Formula & Space group & System & Theory & Remark & WF [eV] \\
\hline
NbCuSn & Pnma, #62 & (010) surface, film 7.8 angstroms in thickness & optPBE-vdW & - & 4.36 \\
MgCr$_3$(SO$_4$)$_6$ & R3, #146 & (10$\bar{1}$1) surface, terminated by 2 O over Mg, a half-occupied layer of O and S & r2SCAN & - & 7.45 \\
Cs$_5$C$_{16}$ & R$\bar{3}$m, #166 & (0001) surface & r2SCAN+rVV10 & - & 2.10 \\
ThCr2B6 & Immm & (100) surface, ending in ThCr2B6 over ThCr2B6 & r2SCAN & - & 4.26 \\
PtNi$_2$CuAl$_2$ & P4mm, #99 & (110) surface, film 4.1 angstroms in thickness & r2SCAN & - & 4.95 \\
AgCr$_2$Te$_4$ & Fd$\bar{3}$m, #227 & (110) surface, terminated by AgCrTe$_2$ over Te & r2SCAN+rVV10 & - & 5.26 \\
SrLaGa4 & P6/mmm & (10-10) surface, ending in 2 Ga over 2 Ga & r2SCAN & - & 4.15 \\
YAu3Si2 & C2/m & (010) surface, ending in YAu3Si2 over YAu3Si2 & r2SCAN & - & 4.35 \\
ZrCoGa & P-62m & (10-10) surface, ending in half a plane of Ga over Co & r2SCAN & - & 4.28 \\
BaLaZn$_2$Ge$_2$ & P$\bar{3}$m1, #164 & (10$\bar{1}$0) surface, terminated by a half-occupied layer of BaLa over ZnGe & r2SCAN & - & 1.68 \\
Zr$_3$Cu$_4$Si$_2$ & P$\bar{6}$2m, #189 & (10$\bar{1}$0) surface, terminated by a half-occupied layer of Cu over Si & r2SCAN & - & 4.15 \\
Y$_{10}$RhAl$_3$ & P6$_3$/mmc, #194 & (10$\bar{1}$0) surface, terminated by a half-occupied layer of Y over Y & r2SCAN & - & 3.00 \\
Rh$_5$Al & P4/mmm, #123 & (110) surface, film 7.7 angstroms in thickness & PBEsol & - & 5.11 \\
Nb$_9$PdAs$_7$ & P$\bar{6}$, #174 & (21$\bar{3}$0) surface, terminated by Nb$_2$As over As & r2SCAN & - & 4.01 \\
Chevrel-phase NaMo$_6$Se$_8$ & - & (01$\bar{1}$2) surface & r2SCAN & - & 5.18 \\
Y$_5$PtAu$_4$ & P4/mmm, #123 & (110) surface, film 10.0 angstroms in thickness & vdW-DF3-opt2 & - & 3.58 \\
TiNbWAl & F$\bar{4}$3m, #216 & (110) surface, film 11.2 angstroms in thickness & vdW-DF3-opt2 & - & 4.67 \\
YSn$_2$ & Cmcm, #63 & (010) surface, terminated by Y over Sn & r2SCAN & - & 2.76 \\
delta-Ni$_2$Al$_3$ & - & (10$\bar{1}$0) surface, terminated by a half-occupied layer of Al over NiAl & r2SCAN & - & 4.20 \\
Ta$_3$AsTe$_3$ & P6$_3$/m, #176 & (10$\bar{1}$0) surface & r2SCAN & - & 4.76 \\
MgMo4Ir5 & P4/mmm & (101) surface, 11.0 Å film & r2SCAN+rVV10 & - & 4.37 \\
Sb$_2$F$_{13}$ & P$\bar{1}$, #2 & (012) surface, terminated by F over F and F & r2SCAN+rVV10 & The work function lies outside the usual range, so it may be wrong & 10.18 \\
Ti$_2$CrRh & P4/mmm, #123 & (201) surface & r2SCAN & - & 3.71 \\
Nb$_2$O$_3$ & R$\bar{3}$c, #167 & (11$\bar{2}$0) surface & r2SCAN & - & 3.82 \\
SrRu$_2$Zn$_2$B & P4/mmm, #123 & (100) surface, terminated by SrRuB over RuZn$_2$ & r2SCAN & - & 3.12 \\
Sr$_5$O$_4$ & I4/m, #87 & (310) surface & r2SCAN & - & 2.05 \\
SmCuIn$_2$ & Cmcm, #63 & (010) surface & r2SCAN & - & 4.24 \\
A15 Nb$_3$Ga & Pm$\bar{3}$n, #223 & (210) surface & PBEsol & - & 4.22 \\
TaMn$_2$Fe$_6$ & R$\bar{3}$, #148 & (2$\bar{1}$$\bar{1}$3) surface & r2SCAN & - & 4.51 \\
ErPbH & P4/nmm, #129 & (110) surface & r2SCAN+rVV10 & - & 3.91 \\
Ta2WCu & P4/mmm & (110) surface, 11.5 Å film & HSE03 & - & 4.86 \\
TiNiSnS$_3$ & - & Bi dopant on a Sn site (Bi$_{Sn}$) in a sheet, 1 out of 6 & LDA & doubtful & 4.57 \\